DFT results

According to DFT (r2SCAN), Au7 Ca2 Ga2 in #12 has an absorption of a small sphere in water (400 to 700 nm) of 28 μm²/μm³ and an absorption of a small sphere in water (700 to 1350 nm) of 3.9 μm²/μm³.

According to DFT (r2SCAN), F1 Na3 O4 Se1 in #215 has a field gradient's asymmetry (O) of 0.00, a quadrupole coupling size (O) of 10.2 MHz, a highest NQR line (O) of 3.06 MHz and a field gradient Vzz (F) of 0.00 ×10²¹ V/m².

According to DFT (r2SCAN), Ac1 H8 Li1 Mn2 in #148 has a volume of 9.7 Å³/atom.

According to DFT (r2SCAN), MgZr2Pt9 in P4/mmm has a reflectance (450 nm) of 63 %, a reflectance (550 nm) of 59 %, a reflectance (633 nm) of 60 % and a reflectance (650 nm) of 60 %.

According to hybrid DFT (HSE06), a Cl_O-Cl_O pair in alpha-aluminum oxide in #167 (remark: at or just beyond a band edge in HSE06) has a transition level above valence band (0/-1) of 8.31 eV and a transition level below conduction band (0/-1) of -0.20 eV.

At the DFT (LDA) level, Ca1 Co1 Ge2 Ni1 in #119 (biaxially strained by -2% in the (001) plane) shows a density of states within about 0.2 eV of the Fermi level of 0.723 states/eV per atom, a largest spin moment on one atom of 0.000 μB and a mean in-plane stress, positive in tension of -2.825 GPa.

According to r²SCAN+U, Mg1 O4 V2 in #88 has a mean phonon frequency (Mg) of 349 cm-1, a mean phonon frequency (V) of 292 cm-1 and a mean phonon frequency (O) of 464 cm-1.

According to r²SCAN+rVV10, Al(100) on a ZrSi(010) substrate has a work of separation of 2.55 J/m², a shortest distance across of 2.45 Å and a contact potential of -0.178 eV.

At the DFT (r2SCAN) level, La1 Pd4 Pt2 in #139 shows a states at Fermi level with spin-orbit coupling of 0.68 per eV per atom.

At the vdW-DF2 level, Ag1 Ga1 Sc1 Sn1 in #47 shows a lowest optical phonon at the zone centre (negative if imaginary) of 41.47 cm⁻¹.

At the DFT-PBEsol level, Bi2 S7 Sr2 in #74 shows a volume of 25.7 Å³/atom.

According to r²SCAN with HSE06 band edges, P on Si's site in Tb3CuSiSe7 in P63 has a zero phonon line (hole capture at charge 0) of 1.63 eV, a relaxation energy (hole capture at charge 0) of 0.41 eV, a mean phonon energy (hole capture at charge 0) of 20 meV, a lower bound on the Huang Rhys factor (hole capture at charge 0) of 20.6, a classical barrier to nonradiative capture (hole capture at charge 0) of 0.90 eV and an emission peak if radiative (hole capture at charge 0) of 1.22 eV.

According to DFT (r2SCAN), Bi2 Cl1 F5 in #71 has an energy above hull of 17 meV/atom, a cohesive energy of 3.63 eV/atom, a density of 7.15 g/cm³ and a formation energy with spin-orbit coupling of -2.199 eV/atom.

According to DFT-PBEsol, Sb1 Ti2 Zr1 (101) in #63 has a work function of 3.59 eV.

According to DFT (r2SCAN), Bi3 O14 Ta3 Zn2 in #166 has an electrons per atom (filled shells, Ta 5d) of 2.3, a band centre from the valence band top (filled shells, Ta 5d) of -4.13 eV, an electrons per atom (filled shells, O 2p) of 5.0 and a band centre from the valence band top (filled shells, O 2p) of -2.67 eV.

At the rev-vdW-DF2 level, a sheet of HfSn2Se6 in P-31m (2 layers) (remark: doubtful: two programs disagree under rev-vdW-DF2) shows a cleavage energy of 0.31 J/m2.

According to DFT (r2SCAN), Ca1 Ga2 Ir1 Pt1 in #129 has a unscreened plasma energy of free electrons of 4.54 eV, a least unscreened plasma energy over polarisations of 3.18 eV, a lowest plasmon of 13.84 eV, a plasmonic quality −ε1/ε2 at 633 nm of 0.21, a sunlight absorbed by an opaque piece of 38 % and a daylight through a 10 nm film of 22 %.

At the SevenNet-l3i5 (machine-learned potential) level, ordered W₀.₇₅Mo₀.₂₅N in #42 shows a formation energy of -0.18 eV/atom.

At the DFT (r2SCAN) level, Rh2 Te1 in #62 shows an interband ε2 (3 eV) of 17 and an interband ε2 (5 eV) of 6.8.

According to r²SCAN with HSE06 band edges, Vac_Zn in S1 Se2 Zn3 in #9 (4a site (0.02, 0.42, 0.01), most favorable growth conditions for the defect) has a formation energy with Fermi level at valence band top (charge +2) of 1.78 eV, a formation energy with Fermi level at valence band top (charge +1) of 3.02 eV, a formation energy with Fermi level at valence band top (charge 0) of 2.44 eV, a formation energy with Fermi level at valence band top (charge -1) of 2.61 eV and a formation energy with Fermi level at valence band top (charge -2) of 3.77 eV.

At the r²SCAN+rVV10 level, TiSnF6 in P2/c shows a formation energy of -3.21 eV/atom.

According to DFT (r2SCAN), Mn2CrVSe6 in R3 has an electrons per atom (filled shells, Se 4p) of 4.7 and a band centre from the Fermi level (filled shells, Se 4p) of -3.18 eV.

At the DFT (r2SCAN) level, Sc4Zr3N8 in R-3m shows a volume of 12.3 Å³/atom.

According to DFT (r2SCAN), Ag2Po in P21/c has an electrons per atom (filled shells, Ag 4d) of 9.9, a band centre from the Fermi level (filled shells, Ag 4d) of -4.55 eV, an electrons per atom (filled shells, Po 6p) of 4.6 and a band centre from the Fermi level (filled shells, Po 6p) of -2.87 eV.

At the DFT (r2SCAN) level, Sc4 Si3 in #217 shows a volume of 19.5 Å³/atom.

According to DFT (r2SCAN), In1 Na1 Se2 in #164 (ε_biax = -3% in the (0001) plane, all other strains zero) has a lowest optical phonon at the zone centre (negative if imaginary) of 114.5 cm⁻¹, a mean electronic relative permittivity of 6.513 and a long-wavelength refractive index (mean over directions) of 2.552.

According to DFT (r2SCAN), Cu2ZrGa in Fm-3m has a states at the Fermi level per eV per atom of its element (Cu 3d) of 0.075, a states at the Fermi level per eV per atom of its element (Zr 4d) of 0.64, a states at the Fermi level per eV per atom of its element (Ga 4s) of 0.010 and a states at the Fermi level per eV per atom of its element (Ga 4p) of 0.18.

According to MACE-MPA-0 (machine-learned potential), Mg7 S3 Te4 in #44 has a shear modulus (Hill average) of 16.34 GPa, a Young's modulus (Hill average) of 43.53 GPa, a Poisson's ratio (Hill average) of 0.332, a longitudinal speed of sound in a polycrystal of 4.550 km/s, a transverse speed of sound in a polycrystal of 2.281 km/s and an elastic Debye temperature of 247.0 K.

According to DFT (r2SCAN), Cu1 La1 Pd1 Si2 in #119 has a volume of 17.7 Å³/atom.

At the DFT (r2SCAN) level, SrPdCuAl in R3m shows a states at the Fermi level of 0.47 per eV per atom.

According to r²SCAN+U+rVV10, Bi2 Co1 O7 S1 (010) in #57 (outermost layer BiO, subsurface 2 O) has a surface energy of 0.87 J/m2.

At the DFT (r2SCAN) level, Ga3 Ir4 Mn1 in #47 shows a field gradient Vzz (Mn) of 2.17 ×10²¹ V/m², a field gradient's asymmetry (Mn) of 0.89, a quadrupole coupling size (Mn) of 17.3 MHz and a highest NQR line (Mn) of 4.66 MHz.